Simulation summary

compound	space group	case	functional	remark	result	observed
Ag2NiAu	P4/mmm, no. 123	at 3 GPa	DFT (r2SCAN)	doubtful: the average over energy may be far from the value at the Fermi level itself, and can even change the other way	electronic DOS in a window of about ±0.2 eV centered on the Fermi energy 0.574 states/eV per atom	-
MgHf2Zr	P4mm	-	DFT (r2SCAN)	-	electronic DOS in a window of about ±0.2 eV centered on the Fermi energy 0.896 states/eV per atom; avg. Fermi velocity vF 2.828 10⁵ m/s; free-carrier plasma energy averaged over all directions 3.760 eV; bare in-plane plasma frequency ωp,ab 3.956 eV; bare c-axis plasma frequency ωp,c 3.335 eV; mean ρ0 × λ over crystal directions 13.35 10⁻¹⁶ Ω m²	-
TaWMoP3	Cm, no. 8	-	SCAN	-	electronic DOS in a window of about ±0.2 eV centered on the Fermi energy 0.482 states/eV per atom	-
LaRhGa3	I4mm, no. 107	-	DFT (r2SCAN)	-	electronic DOS in a window of about ±0.2 eV centered on the Fermi energy 0.561 states/eV per atom	-
titanium trialuminide (TiAl3)	Pmmm, no. 47	-	HISS	-	electronic DOS in a window of about ±0.2 eV centered on the Fermi energy 0.339 states/eV per atom	-
Y2TaMoCSi2	Cm, no. 8	-	r²SCAN+rVV10	-	electronic DOS in a window of about ±0.2 eV centered on the Fermi energy 0.353 states/eV per atom	-
Ru3ZnSn2	P4/mmm, no. 123	at 9 GPa	DFT (r2SCAN)	-	electronic DOS in a window of about ±0.2 eV centered on the Fermi energy 0.654 states/eV per atom	-
rock-salt scandium monophosphide	-	-	MS2	-	electronic DOS in a window of about ±0.2 eV centered on the Fermi energy 0.102 states/eV per atom	-
Y3CuSi2Al3	P-62m, no. 189	on the lattice of Y3CuGa2Al3	DFT-PBEsol	-	electronic DOS in a window of about ±0.2 eV centered on the Fermi energy 0.483 states/eV per atom	-
TiPdZnIn	F-43m, no. 216	-	BEEF-vdW	-	electronic DOS in a window of about ±0.2 eV centered on the Fermi energy 0.597 states/eV per atom; avg. Fermi velocity vF 3.517 10⁵ m/s	-
D03-ordered triiron aluminide	-	+2% biaxial strain in the (111) plane	PBEsol+SOC	-	electronic DOS in a window of about ±0.2 eV centered on the Fermi energy 0.897 states/eV per atom; maximum local spin moment 2.352 μ_B; highest atom-resolved orbital moment mL in absolute value 0.064 μ_B	unstrained Fe3Al (Fm-3m): ordered moment 2.2 μB (for Fe, Fe_I site with eight Fe neighbours, ordered compound)
CaSrSb2As2	Pm, no. 6	on the lattice of BaSrSb2As2	LDA+U	doubtful	electronic DOS in a window of about ±0.2 eV centered on the Fermi energy 0.276 states/eV per atom	-
MgNiSn2	Cmmm	(100) surface, 9.2 Å film	DFT (r2SCAN)	doubtful	electronic DOS in a window of about ±0.2 eV centered on the Fermi energy 0.581 states/eV per atom	-
BaSbSi	P-6m2, no. 187	-	sX-LDA	-	electronic DOS in a window of about ±0.2 eV centered on the Fermi energy 0.436 states/eV per atom; avg. Fermi velocity vF 7.250 10⁵ m/s	-
MnGaGe	P4/nmm, no. 129	-	WC	-	electronic DOS in a window of about ±0.2 eV centered on the Fermi energy 0.521 states/eV per atom; spin polarization near the Fermi level 16.62 %; maximum local spin moment 2.284 μ_B	ordered moment 1.66 μB (Cu2Sb type, for Mn, M(I) site)
MgZr3	Pmm2, no. 25	-	DFT (r2SCAN)	doubtful: the average over energy may be far from the value at the Fermi level itself, and can even change the other way	electronic DOS in a window of about ±0.2 eV centered on the Fermi energy 1.051 states/eV per atom	-
IrCo2NiSi4	Pmmm	-	revTPSS	-	electronic DOS in a window of about ±0.2 eV centered on the Fermi energy 0.500 states/eV per atom	-
Ag5Al4	I4/mmm	(100) surface, 8.7 Å film	vdW-DF-cx	-	electronic DOS in a window of about ±0.2 eV centered on the Fermi energy 0.337 states/eV per atom	-
MgNi2Al	P4/mmm, no. 123	-	DFT-PBEsol	-	electronic DOS in a window of about ±0.2 eV centered on the Fermi energy 0.515 states/eV per atom; avg. Fermi velocity vF 4.845 10⁵ m/s	-
Sr2Hg2PAs	P-6m2, no. 187	-	rMS-RPBEl	-	electronic DOS in a window of about ±0.2 eV centered on the Fermi energy 0.445 states/eV per atom	-
SrRhCuGe2	I-4m2	-	vdW-DF-cx	-	electronic DOS in a window of about ±0.2 eV centered on the Fermi energy 0.583 states/eV per atom	-
RhNiCuGa	-	(110) film, about 8 Å thick, with Ag for the outermost Cu	hybrid DFT (HSE06)	doubtful	electronic DOS in a window of about ±0.2 eV centered on the Fermi energy 0.294 states/eV per atom	-
Sc2TiAlO	P4/mmm, no. 123	-	TM	-	electronic DOS in a window of about ±0.2 eV centered on the Fermi energy 0.719 states/eV per atom	-
HfAu4Ga	Cmmm	-	hybrid DFT (HSE06)	-	electronic DOS in a window of about ±0.2 eV centered on the Fermi energy 0.177 states/eV per atom	-
Sc6SnGeN	F-43m, no. 216	-	DFT (LDA)	-	electronic DOS in a window of about ±0.2 eV centered on the Fermi energy 1.020 states/eV per atom	-
HfMnSb	P4/nmm	-	DFT (r2SCAN)	-	electronic DOS in a window of about ±0.2 eV centered on the Fermi energy 0.454 states/eV per atom	-
MgLaScIn	F-43m	-	rev-vdW-DF2	-	electronic DOS in a window of about ±0.2 eV centered on the Fermi energy 0.824 states/eV per atom; avg. Fermi velocity vF 2.590 10⁵ m/s	-
Ti8Nb	I4/mmm	(001) surface, 8.0 Å film	hybrid DFT (HSE06)	-	electronic DOS in a window of about ±0.2 eV centered on the Fermi energy 1.116 states/eV per atom	-
V3Ir5	Amm2	-	BLYP	-	electronic DOS in a window of about ±0.2 eV centered on the Fermi energy 0.827 states/eV per atom	-
NbMn2Ga	Fm-3m	on the lattice of MoMn2Ga	DFT-PBEsol	-	electronic DOS in a window of about ±0.2 eV centered on the Fermi energy 0.731 states/eV per atom; avg. Fermi velocity vF 2.358 10⁵ m/s; spin polarization near the Fermi level -90.25 %; G_VRH 114.2 GPa; Young's modulus E in the Hill approximation 299.2 GPa; C11 368.4 GPa	-
MgLaSn2	P4/mmm, no. 123	-	SCAN	-	electronic DOS in a window of about ±0.2 eV centered on the Fermi energy 0.512 states/eV per atom	-
beta-MoB	Cmcm	-	rev-vdW-DF2	-	electronic DOS in a window of about ±0.2 eV centered on the Fermi energy 0.456 states/eV per atom; avg. Fermi velocity vF 5.791 10⁵ m/s	-